DFT results

[DFT (r2SCAN)] F8Hg2Sr [I422]: net moment = 0.00 μB/formula unit
[DFT-PBEsol] GaRuU [P-62m]: net moment = 1.4 μB/formula unit
[r2SCAN+rVV10] FSbSrZn [P4/nmm]: net moment = 0.00 μB/formula unit
[DFT-PBE] O10Pb2S7 [C2]: net moment = 0.00 μB/formula unit
[DFT-PBEsol] CoPd2Pt2 [I4mm] (remark: another spin order may be lower): net moment = 2.99 μB/formula unit
[r2SCANh] B8Ce15N25 [R-3c]: net moment = 9.00 μB/formula unit
[DFT (LDA)] Al4CoCuIr2 [C222] (remark: another spin order may be lower): net moment = 0.92 μB/formula unit
[DFT (r2SCAN)] SrPd3P2 [C2/m]: net moment = 0.00 μB/formula unit
[DFT (r2SCAN)] S phase (Al2CuMg): net moment = 0.00 μB/formula unit
[r2SCAN+U] Fe4Gd4O11 [P1]: net moment = 0.00 μB/formula unit
[r2SCAN+rVV10] CdEuGeSe4 [Ama2] (remark: in its own antiferromagnetic order): net moment = 0.00 μB/formula unit
[DFT (r2SCAN)] Ni5Zn3Al2 [C2/m] (remark: the magnetic order is undecided): net moment = 0.71 μB/formula unit
[r2SCAN+D4] NiAs-type ScTe: net moment = 0.00 μB/formula unit
[r2SCAN+rVV10] AsKZn [P4/nmm]: net moment = 0.00 μB/formula unit
[DFT (r2SCAN)] Al2FeMn [P4/mmm] (remark: doubtful: it relaxed to a cell whose proportions differ from the given one's by over 8%; other calculations of this phase find no net moment): net moment = 5.41 μB/formula unit
[DFT (r2SCAN)] LaMnSi [P4/nmm] (remark: doubtful: it relaxed to a cell whose proportions differ from the given one's by over 8%): net moment = 3.78 μB/formula unit
[DFT (r2SCAN)] BeLi3Na3O4 [P63mc]: net moment = 0.00 μB/formula unit
[r2SCAN+rVV10] CdHgS2 [P-4m2]: net moment = 0.00 μB/formula unit
[DFT (r2SCAN)] HfIr6InB [P4/mmm]: net moment = 0.00 μB/formula unit
[DFT (r2SCAN)] GeIn2Ti [P21/c]: net moment = 0.00 μB/formula unit
[DFT (LDA)] MnGeI4 [C2/m] (remark: other calculations of this phase find no net moment): net moment = 5.00 μB/formula unit
[DFT (r2SCAN)] Ni2TaPO7 [Cm] (remark: not the ground state): net moment = 4.00 μB/formula unit
[DFT (r2SCAN)] Ag4Ti5 [I4/mmm]: net moment = 0.00 μB/formula unit
[DFT-PBEsol] CFeGe2MnSc2 [Cm] (remark: other calculations of this phase find no net moment): net moment = 1.26 μB/formula unit